Calculated properties

Within GGA-PBEsol, tetragonal NiRh₃Al₅O (#115) is found to have a volume of the conventional unit cell of 512.0 Å³ and a number of atoms in the cell of 40. tetragonal Mg₆NiPtPd₄ (#139) was studied in GGA-PBEsol, where its cell volume V equals 364.3 Å³ and its number of formula units Z equals 2. tetragonal Ta₈Ni (#139) was studied in EAM (force field), where its cell volume equals 310.5 Å³ and its number of formula units Z equals 2. Within BEEF-vdW, Ta2WMn (Pmma) is found to have a unit cell volume of 126.9 Å³ and a number of formula units Z of 2. cubic Pt₇Cu (#225) was studied in GFN1-xTB (tight binding), where its unit cell volume (Z = 4) equals 537.2 Å³. Within GGA-PBE, hexagonal TaNbP₂ (#187) is found to have a volume of the conventional unit cell (8 atoms) of 129.8 Å³. LiHg32Be6MoSe40 (P-4) was studied in r²SCAN+rVV10, where its unit-cell volume equals 2121 Å³ and its number of atoms in the cell equals 80. Within GGA-PBE, monoclinic Ga₂AsP (#11) is found to have a cell volume of 360.1 Å³, a number of formula units Z of 4 and a volume per atom of 22.51 Å³. Within r²SCAN+rVV10, monoclinic YBi₂O₃Cl₃ (#11) is found to have a conventional cell volume (Z = 2) of 328.7 Å³ and a volume per atom of 18.26 Å³. Within rev-vdW-DF2, trigonal Mo₂SnS₃Se₃ (#156) is found to have a unit cell volume (9 atoms) of 185.9 Å³. HfZr3C4 (I4/mmm) was studied in GGA-PBE, where its volume of the unit cell equals 206.8 Å³ and its number of formula units Z equals 2. rhombohedral ZrTi₆Si₄ (#166) was studied in OFR2, where its cell volume V (hexagonal axes, Z = 3) equals 520.5 Å³.